Calculated properties

Within r²SCAN+D3(BJ)-ATM, Mg₂GeSiP₄ [I4̄] is found to have a conventional cell volume (16 atoms) of 339.2 Å³.
In5Ga3As8 [C2/m] was studied in DFT-LDA, where its conventional cell volume equals 672.4 Å³, its number of formula units Z equals 2 and its volume per atom equals 21.01 Å³.
indium monotelluride [P6₃/mmc] was studied in DFT-LDA, where its conventional cell volume (Z = 2) equals 116.3 Å³.
Pt₃Cu₂ [R3̄m] was studied in EAM (force field), where its conventional cell volume (hexagonal axes, 15 atoms) equals 200.2 Å³.
NdN [Fm-3m] was studied in r²SCAN-L, where its conventional cell volume (Z = 4) equals 136.8 Å³ and its volume per atom equals 17.10 Å³.
Within GGA-PBEsol, K₂ClBr [R3̄m] is found to have a conventional cell volume (hexagonal axes, 12 atoms) of 388.5 Å³ and a volume per atom of 32.38 Å³.
Within r²SCAN, Ca₂PtN₂ [Immm] is found to have a conventional cell volume (Z = 2) of 149.8 Å³.
Within SCAN, Co₂GaAl [Fm3̄m] is found to have a conventional cell volume of 179.1 Å³ and a number of formula units Z of 4.
KFeTiO₄ [Pc] was studied in r²SCAN+U, where its conventional cell volume equals 255.9 Å³ and its number of formula units Z equals 2.
YAuSn [R3m] was studied in r²SCAN+rVV10, where its conventional cell volume (hexagonal axes) equals 644.0 Å³ and its number of formula units Z equals 9.
Within HSE, CaLaAlGeN₄ [P2₁] is found to have a conventional cell volume (Z = 2) of 216.2 Å³ and a volume per atom of 13.51 Å³.
Within GGA-PBEsol, NaAgRuCl₆ [P312] is found to have a conventional cell volume of 213.1 Å³ and a number of atoms in the cell of 9.
Within rev-vdW-DF2, Ti₄S₆TeSe [P1] is found to have a conventional cell volume of 244.5 Å³, a number of formula units Z of 1 and a volume per atom of 20.38 Å³.
Ag₆SF₂ [P3̄1m] was studied in r²SCAN, where its conventional cell volume equals 144.9 Å³ and its number of formula units Z equals 1.
CaMgGe [F-43m] was studied in r²SCAN, where its conventional cell volume (Z = 4) equals 310.1 Å³.
Zr₃Zn [P4/mmm] was studied in GGA-PBEsol, where its conventional cell volume equals 81.00 Å³, its number of atoms in the cell equals 4 and its volume per atom equals 20.25 Å³.